Calculated properties

At the r2SCAN+rVV10 level, Sr2HgBi [No. 123] shows a conventional cell volume (4 atoms) of 130.7 Å³.
At the r2SCAN meta-GGA level, CaAuCu4 [No. 216] shows a unit cell volume of 355.6 Å³ and a number of formula units Z of 4.
According to r2SCAN meta-GGA, Co2GaAl [No. 225] has a cell volume of 184.0 Å³, a number of formula units Z of 4 and a volume per atom of 11.50 Å³.
At the r2SCAN meta-GGA level, YNb2N4 [No. 63] shows a cell volume (28 atoms) of 328.2 Å³ and a volume per atom of 11.72 Å³.
At the r2SCAN+rVV10 level, As2TeS2 [No. 5] shows a unit-cell volume of 275.7 Å³ and a number of formula units Z of 2.
At the r2SCAN+U level, TiVO4 [No. 19] shows a unit-cell volume (24 atoms) of 217.7 Å³.
At the r2SCAN+rVV10 level, Th2Cu [No. 140] shows a unit-cell volume (Z = 4) of 300.4 Å³ and a volume per atom of 25.03 Å³.
According to r2SCAN meta-GGA, AgAu2Sn [Cmc21] has a unit cell volume (16 atoms) of 320.6 Å³ and a volume per atom of 20.04 Å³.
According to DFT-LDA, BiSb3S3Te3 [No. 8] has a unit cell volume of 544.3 Å³ and a number of formula units Z of 2.
At the r2SCAN+rVV10 level, BaCr2O3I [No. 11] shows a volume of the conventional unit cell (28 atoms) of 484.7 Å³.
According to r2SCAN+rVV10, BaPr3Cu4 [No. 156] has a unit cell volume (Z = 1) of 219.2 Å³.
At the r2SCAN+rVV10 level, K3Lu3Pt2S10 [No. 8] shows a volume of the conventional unit cell of 898.9 Å³ and a number of formula units Z of 2.
At the PBE+D3(BJ) level, Hf3SSe2Te3 [No. 8] shows a unit cell volume of 468.5 Å³ and a number of formula units Z of 2.
According to r2SCAN+rVV10, SrNiTeO6 [P312] has a volume of the conventional unit cell of 117.4 Å³ and a number of atoms in the cell of 9.
According to r2SCAN meta-GGA, CaGe2Bi2 [No. 147] has a cell volume (Z = 16) of 2378 Å³ and a volume per atom of 29.72 Å³.
According to SCAN, Li2PbIn [No. 123] has a cell volume V of 81.71 Å³ and a number of atoms in the cell of 4.